Simulation summary

According to r²SCAN, Hf3ZrAsN4Te (#156) has a magnetic moment of 0.00 μB/formula unit. According to PBEsol, Fe4Ni3Pt2 (Imm2) (remark: another spin order may be lower) has a total magnetic moment of 13.56 μB per formula unit. According to M06-SX, CoPtNi2N (P4/mmm) (remark: not the ground state; doubtful) has a magnetic moment of 1.26 μB per formula unit. According to r²SCANh, PbZrO4 (P21212) has a magnetic moment per formula unit of 0.00 μB. At the rev-vdW-DF2 level, CaZnSn (#194) shows a total spin moment of 0.00 μB/formula unit. According to r²SCAN, Ta3WB4 (#38) has a total magnetic moment of 0.00 μB per formula unit. According to r²SCAN, CoHf3Te6 (#148) has a total spin moment of 0.00 μB/formula unit. At the r²SCAN+rVV10 level, CuPtSe2 (P3m1) shows a total spin moment per formula unit of 0.00 μB. At the r²SCAN level, Mn4Ge (#87) shows a net magnetic moment of 0.00 μB per formula unit. At the r²SCAN+rVV10 level, Sc6As5Se (#12) shows a total magnetic moment of 0.00 μB per formula unit. According to r²SCAN, ScRh2Tl (#225) has a net moment m per formula unit of 0.00 μB. According to PBEsol, ScGe3 (#63) has a magnetic moment of 0.00 μB per formula unit.